Simulation summary

Cs2TiI5 [I4mm] was studied in HSE06, where its sizes of the largest moments within atomic spheres (Ti) equals 0.89 μB.
CoTc2O8 [P-3m1] was studied in HSE06, where its sizes of the largest moments within atomic spheres (Co) equals 2.62 μB.
4Hc-tantalum(IV) selenide was studied in HSE06, where its sizes of the largest moments within atomic spheres (Ta) equals 0.44 μB.
Within HSE06, trigonal RaFeRuO6 [P312] is found to have a sizes of the largest moments within atomic spheres (Fe) of 2.67 μB, a sizes of the largest moments within atomic spheres (Ru) of 1.58 μB and a sizes of the largest moments within atomic spheres (O) of 0.11 μB.
Within HSE06, monoclinic BaMnNpO5 [C2/c] is found to have a sizes of the largest moments within atomic spheres (Mn) of 3.99 μB and a sizes of the largest moments within atomic spheres (Np) of 1.18 μB.
Cu2NiMn3(PO4)6 [P1] was studied in HSE06, where its sizes of the largest moments within atomic spheres (Mn) equals 2.57 μB, its sizes of the largest moments within atomic spheres (Ni) equals 1.73 μB and its sizes of the largest moments within atomic spheres (Cu) equals 0.82 μB.
trigonal Ba2Cu2AlF11 [P3_2] was studied in HSE06, where its sizes of the largest moments within atomic spheres (Cu) equals 0.81 μB.
rhombohedral BiMgNi2O6 [R3] was studied in HSE06, where its sizes of the largest moments within atomic spheres (Ni) equals 1.48 μB.
triclinic C30H22Cl4CuN8O4 [P-1] was studied in HSE06, where its sizes of the largest moments within atomic spheres (Cu) equals 0.70 μB.
Na(O2)F2 [P-1] was studied in HSE06, where its sizes of the largest moments within atomic spheres (O) equals 0.31 μB.
Within HSE06, Mn7W(PO4)12 [P1] is found to have a sizes of the largest moments within atomic spheres (Mn) of 2.60 μB and a sizes of the largest moments within atomic spheres (O) of 0.23 μB.
Within HSE06, Ag3WCl8 [C222] is found to have a sizes of the largest moments within atomic spheres (W) of 0.58 μB.
Within HSE06, triclinic ScZrV2O6 [P1] is found to have a sizes of the largest moments within atomic spheres (V) of 2.12 μB.
rhombohedral Na3CoGa3O8 [R-3m] was studied in HSE06, where its sizes of the largest moments within atomic spheres (Co) equals 1.08 μB.
Sr7CaMnTi7O24 [R3m] was studied in HSE06, where its sizes of the largest moments within atomic spheres (Mn) equals 2.60 μB.
InAlVCl6 [P-31c] was studied in HSE06, where its sizes of the largest moments within atomic spheres (V) equals 2.48 μB.